Computed values

Calculations on Hf1 O1 Ti1 in P2/m, monoclinic with PBEsol yield a unit-cell volume (Z = 2) of 80.85 Å³.
With PBEsol, we obtain for niobium phosphide (NbP) in P-6m2, hexagonal a cell volume (Z = 1) of 31.14 Å³ and a volume per atom of 15.57 Å³.
Calculations on Ba1 Rh1 Sn1 Sr1 in R3m, rhombohedral with r²SCAN yield a volume of the unit cell (hexagonal axes) of 477.5 Å³ and a number of formula units Z of 3.
Calculations on ilmenite-type zinc metatitanate with r²SCAN+D3(BJ)-ATM yield a conventional cell volume (hexagonal axes, Z = 6) of 306.9 Å³.
Calculations on TaP in P-6m2 with PBE yield a volume of the unit cell (2 atoms) of 31.78 Å³ and a volume per atom of 15.89 Å³.
With WC, we obtain for beta-gallium nitride a unit cell volume of 92.33 Å³, a number of formula units Z of 4 and a volume per atom of 11.54 Å³.
Calculations on Br2 I2 Li2 Zn1 in P1, triclinic with PBEsol yield a volume of the unit cell (Z = 1) of 210.2 Å³.
Calculations on Hf1 In2 Pt1 Ru2 in P4/mmm, tetragonal with r²SCAN yield a cell volume (6 atoms) of 101.5 Å³.
With PBE+U, we obtain for KAlCrO4 in Imm2 a unit-cell volume of 474.9 Å³, a number of atoms in the cell of 28 and a volume per atom of 16.96 Å³.
With PBE, we obtain for Cs3 K2 Na1 Sb2 in Pmn21, orthorhombic a volume of the conventional unit cell of 764.6 Å³ and a number of formula units Z of 2.
With revTPSS, we obtain for Hg1 Pb1 in P-6m2, hexagonal a unit cell volume of 53.34 Å³, a number of atoms in the cell of 2 and a volume per atom of 26.67 Å³.
With rSCAN, we obtain for Ge2 N8 Si3 Zr1 in C2, monoclinic a unit cell volume of 307.8 Å³ and a number of atoms in the cell of 28.